Simulation summary

WPO5 (space group P4/nmm, #129) was studied in DFT (PBEsol), where its cell volume V (14 atoms) equals 160.6 Å³.
AuSi2N3 (space group Cmc2_1, #36) was studied in r2SCAN meta-GGA, where its cell volume V (24 atoms) equals 266.7 Å³.
MgCoCu2B (space group P4/mmm) was studied in HSE06 hybrid DFT, where its volume of the conventional unit cell equals 59.59 Å³ and its number of formula units Z equals 1.
BTaO4 (space group I4_1/amd, #141) was studied in AM05, where its cell volume equals 212.3 Å³ and its number of formula units Z equals 4.
Within DFT-LDA, MgO (space group Fm-3m) is found to have a unit cell volume (8 atoms) of 73.34 Å³.
CuGaSi (space group F-43m) was studied in DFT (PBE), where its cell volume V (Z = 4) equals 196.3 Å³.
SrSnZnSb2 (space group Cmc2_1, #36) was studied in MACE-MPA-0 (machine-learned potential), where its unit cell volume (20 atoms) equals 598.2 Å³.
CeRuSi (space group P4/nmm) was studied in r2SCAN meta-GGA, where its volume of the unit cell equals 122.4 Å³ and its number of atoms in the cell equals 6.
Ca2IrCuN2 (space group Pmmm, #47) was studied in HSE06 hybrid DFT, where its cell volume V (6 atoms) equals 96.85 Å³.
Within DFT (PBEsol), InMoIr2 (space group P4/mmm) is found to have a unit cell volume (Z = 1) of 62.17 Å³ and a volume per atom of 15.54 Å³.
MgSn(OH)6 (space group R3, #146) was studied in r2SCAN+rVV10, where its volume of the unit cell (hexagonal axes) equals 346.5 Å³ and its number of formula units Z equals 3.
Within r2SCAN meta-GGA, SrTiF6 (space group Fm-3m) is found to have a unit cell volume (32 atoms) of 631.7 Å³.
LaPd3O4 (space group Pm-3n, #223) was studied in DFT (PBE), where its volume of the conventional unit cell (16 atoms) equals 211.4 Å³.
Within PET-OMat-S+D3(BJ) (machine-learned potential), W4MoS7Se3 (space group Cm, #8) is found to have a unit cell volume of 551.6 Å³ and a number of atoms in the cell of 30.
Within r2SCAN meta-GGA, SnIrO4 (space group Cmmm) is found to have a volume of the unit cell of 137.6 Å³ and a number of atoms in the cell of 12.
rhombohedral dysprosium oxide fluoride was studied in r2SCAN meta-GGA, where its unit cell volume (hexagonal axes) equals 235.1 Å³ and its number of atoms in the cell equals 18.